Calculated properties

Cu₆₇W₃₃ glass / DFT-r2SCAN (remark: a learned potential made the glass; the alloy has partly unmixed; some cells are partly ordered) / states at Fermi level: 0.49 per eV per atom / bare Sommerfeld coefficient: 1.4 ×10⁻⁴ k_B/K per atom
intermetallic Co₄ZnGa₃ [P4/mmm] / DFT-r2SCAN / energy above hull: 24 meV/atom / cohesive energy: 3.74 eV/atom / states at Fermi level: 0.31 per eV per atom / unenhanced Sommerfeld coefficient: 5.76 mJ/(mol K²) / density: 9.05 g/cm³
LaTi₂AlC (lanthanum titanium aluminum carbide) [P4/mmm] / PBEsol+DMFT / electronic heat capacity coefficient γ: 17.940 mJ/(mol K²)
TaVWSi6 [Fmm2] / PBEsol+DMFT / electronic heat capacity coefficient γ: 6.948 mJ/(mol K²)
intermetallic Sr₃Tl₂Pb [Cmmm] / DFT-r2SCAN / energy above hull: 22 meV/atom / cohesive energy: 2.63 eV/atom / states at Fermi level: 0.51 per eV per atom / unenhanced Sommerfeld coefficient: 7.20 mJ/(mol K²) / density: 7.17 g/cm³ / formation energy with spin-orbit coupling: -0.623 eV/atom
V2FeCoP2 [Pmc21] / DFT-r2SCAN / energy above hull: 2 meV/atom / cohesive energy: 5.02 eV/atom / states at Fermi level: 0.29 per eV per atom / unenhanced Sommerfeld coefficient: 4.08 mJ/(mol K²) / density: 6.83 g/cm³
Mo₃VS₈ (molybdenum vanadium sulfide) [P-6m2], +1.5% (0001) biaxial strain, out-of-plane dimension fixed / PBEsol+DMFT / electronic heat capacity coefficient γ: 13.10 mJ/(mol K²)
FeRh2Ir [I-4m2] / DFT-r2SCAN / energy above hull: 35 meV/atom / cohesive energy: 5.77 eV/atom / states at Fermi level: 0.71 per eV per atom / unenhanced Sommerfeld coefficient: 6.72 mJ/(mol K²) / density: 13.92 g/cm³ / formation energy with spin-orbit coupling: -0.102 eV/atom
intermetallic Ti₅Rh₃ [P4/mmm] / DFT-r2SCAN / energy above hull: 11 meV/atom / cohesive energy: 5.66 eV/atom / states at Fermi level: 0.68 per eV per atom / unenhanced Sommerfeld coefficient: 12.80 mJ/(mol K²) / density: 7.52 g/cm³
Mo₃Ti₃Ge₂Si [P-62m] / PBEsol+DMFT / electronic heat capacity coefficient γ: 21.600 mJ/(mol K²)
intermetallic Cr₂RhCu [P4/mmm] / PBEsol+DMFT / electronic heat capacity coefficient γ: 24.468 mJ/(mol K²)
intermetallic TiTaIrPt [I-4m2] / DFT-r2SCAN / energy above hull: 50 meV/atom / cohesive energy: 7.16 eV/atom / states at Fermi level: 0.78 per eV per atom / unenhanced Sommerfeld coefficient: 7.32 mJ/(mol K²) / density: 16.48 g/cm³ / formation energy with spin-orbit coupling: -0.793 eV/atom